Computed values

1. intermetallic Pt₄Ag (No. 87): PBEsol stiffness matrix element C33 290.0 GPa, stiffness matrix element C44 94.75 GPa, Poisson's ratio (Voigt–Reuss–Hill average) 0.390, polycrystalline longitudinal sound velocity 4.104 km s⁻¹, polycrystalline transverse sound velocity 1.742 km s⁻¹, Debye temperature from elastic constants 236.3 K
2. Zr2PdSi2 (C2/m): r²SCAN volume per atom 17.1 Å^3/atom
3. Ta2Ir (I4/mmm): PBEsol wavenumber of the lowest-lying optical phonon at the Brillouin zone centre (negative if imaginary) 112.4 cm-1
4. iron(II) metasilicate (No. 61): PBEsol (remark: it relaxed far from the starting structure) μ_spin(Fe) 3.35 μ_B
5. WC-type tantalum monoarsenide: r²SCAN Ta-5d N(EF) per eV per Ta atom 0.26, As-4s N(EF) per eV per As atom 0.001, As-4p N(EF) per eV per As atom 0.011
6. Cu₂ZrTeSeS (No. 12), valence-band holes: HSE06 + spin-orbit coupling largest ratio of power factor to scattering time at 300 K 5.7 ×10¹⁰ W/(m K² s), largest ratio of power factor to scattering time at 600 K 11 ×10¹⁰ W/(m K² s), largest ratio of power factor to scattering time at 900 K 16 ×10¹⁰ W/(m K² s)
7. Fe₂RhO (iron rhodium oxide) (No. 156): r²SCAN Drude plasma frequency 3.33 eV, Fermi velocity vF (rms) 2.71 ×10⁵ m/s, figure of merit ρ0λ 15.2 ×10⁻¹⁶ Ω m², minimum plasma frequency 0.44 eV, largest intraband plasma frequency 4.07 eV, resistivity–mean free path product along the best axis 10.3 ×10⁻¹⁶ Ω m²
8. pyrochlore lutetium stannate: r²SCAN bandgap pressure coefficient αP 33.8 meV/GPa, calculated V(dE_g/dV) -6.51 eV, calculated derivative of the smallest direct gap with respect to ln V -6.51 eV, bulk modulus (K) 193 GPa